First-principles data

1. rhombohedral BiGeSe3 (space group R-3, rhombohedral): PET-OMAD-S+D3(BJ) (machine-learned potential) shear modulus (Hill average) 18.64 GPa, Young's modulus (Hill average) 47.94 GPa, elastic constant C11 69.91 GPa, elastic constant C12 23.75 GPa, elastic constant C13 25.00 GPa, elastic constant C33 51.31 GPa
2. CuHfP2 (space group P4/nmm): PBEsol shear modulus (Hill average) 72.78 GPa, Young's modulus (Hill average) 188.5 GPa, elastic constant C11 249.4 GPa, elastic constant C12 108.9 GPa, elastic constant C13 108.6 GPa, elastic constant C33 229.0 GPa
3. Ta7Ir (space group Pm-3): PET-MAD-S 1.6 (machine-learned potential) shear modulus (Hill average) 77.03 GPa, Young's modulus (Hill average) 201.3 GPa, elastic constant C11 299.7 GPa, elastic constant C12 110.1 GPa, elastic constant C44 67.02 GPa, Poisson's ratio (Hill average) 0.306
4. orthorhombic ordered In0.5Ga0.5As0.75Sb0.25 (space group Cmm2, orthorhombic): PET-OMat-S (machine-learned potential) shear modulus (Hill average) 27.42 GPa, Young's modulus (Hill average) 69.32 GPa, highest zone-centre vibration of the computed cell 219.2 cm⁻¹, Poisson's ratio (Hill average) 0.264, Vickers hardness (empirical estimate) 4.140 GPa, longitudinal speed of sound in a polycrystal 4.034 km/s
5. hexagonal ordered Ta0.6Nb0.4N (space group P-6m2, hexagonal): SevenNet-0 (machine-learned potential) shear modulus (Hill average) 152.4 GPa, Young's modulus (Hill average) 396.6 GPa, elastic constant C11 484.2 GPa, elastic constant C12 218.8 GPa, elastic constant C13 220.0 GPa, elastic constant C33 765.4 GPa
6. Y2NBr3 (space group C2/m): PET-OMAD-S (machine-learned potential) shear modulus (Hill average) 10.69 GPa, Young's modulus (Hill average) 26.44 GPa, highest zone-centre vibration of the computed cell 582.4 cm⁻¹, Poisson's ratio (Hill average) 0.237, longitudinal speed of sound in a polycrystal 2.602 km/s, transverse speed of sound in a polycrystal 1.528 km/s
7. rhombohedral ordered Hg0.6Zn0.4Se0.2Te0.8 (space group R3m, rhombohedral): PET-OMAD-S (machine-learned potential) shear modulus (Hill average) 14.78 GPa, Young's modulus (Hill average) 39.92 GPa, elastic constant C11 65.16 GPa, elastic constant C12 32.69 GPa, elastic constant C13 31.66 GPa, elastic constant C33 80.51 GPa
8. TiPd2Sn (space group I4/mmm): PET-MAD-S 1.6 (machine-learned potential) shear modulus (Hill average) 31.96 GPa, Young's modulus (Hill average) 88.91 GPa, elastic constant C11 185.2 GPa, elastic constant C12 89.14 GPa, elastic constant C13 128.4 GPa, elastic constant C33 161.5 GPa
9. tetragonal Al3As2CuS2 (space group P-4m2, tetragonal), lattice fixed to that of CuAl3As2Se2: PBEsol shear modulus (Hill average) 35.59 GPa, Young's modulus (Hill average) 87.58 GPa, elastic constant C11 114.4 GPa, elastic constant C12 15.14 GPa, elastic constant C13 36.07 GPa
10. orthorhombic Bi3Ga3InP (space group Pmm2, orthorhombic): PET-OMat-S (machine-learned potential) shear modulus (Hill average) 17.61 GPa, Young's modulus (Hill average) 45.71 GPa, Poisson's ratio (Hill average) 0.298, longitudinal speed of sound in a polycrystal 3.083 km/s, transverse speed of sound in a polycrystal 1.653 km/s, elastic Debye temperature 173.8 K
11. orthorhombic CuTiZr (space group Imma, orthorhombic): PET-OMAD-S (machine-learned potential) shear modulus (Hill average) 34.28 GPa, Young's modulus (Hill average) 92.89 GPa, Poisson's ratio (Hill average) 0.355, longitudinal speed of sound in a polycrystal 4.749 km/s, transverse speed of sound in a polycrystal 2.251 km/s, elastic Debye temperature 295.7 K
12. antiperovskite BiMg3N: PBEsol shear modulus (Hill average) 58.18 GPa, Young's modulus (Hill average) 139.9 GPa, elastic constant C11 138.4 GPa, elastic constant C12 48.41 GPa, elastic constant C44 69.12 GPa, highest zone-centre vibration of the computed cell 419.3 cm⁻¹
13. tetragonal F6LuNaRb2 (space group I4/m, tetragonal): PBEsol shear modulus (Hill average) 17.31 GPa, Young's modulus (Hill average) 45.09 GPa, elastic constant C11 61.78 GPa, elastic constant C12 25.90 GPa, elastic constant C13 24.35 GPa
14. monoclinic Br4LiSc (space group P2/m, monoclinic): PET-OMAD-S+D3(BJ) (machine-learned potential) shear modulus (Hill average) 11.24 GPa, Young's modulus (Hill average) 28.53 GPa, Poisson's ratio (Hill average) 0.269
15. antiperovskite Ba3OSn (space group Pm-3m, cubic): LDA shear modulus (Hill average) 28.97 GPa, Young's modulus (Hill average) 71.59 GPa, elastic constant C11 86.62 GPa, elastic constant C12 24.33 GPa, elastic constant C44 27.61 GPa, Poisson's ratio (Hill average) 0.235
16. thortveitite-type indium pyrosilicate: PBEsol shear modulus (Hill average) 62.95 GPa, Young's modulus (Hill average) 167.2 GPa, Poisson's ratio (Hill average) 0.328, longitudinal speed of sound in a polycrystal 7.005 km/s, transverse speed of sound in a polycrystal 3.543 km/s, elastic Debye temperature 516.9 K